NaCoSe (space group Pmma) was studied in DFT-r2SCAN, where its total magnetic moment equals 0.00 μB per formula unit.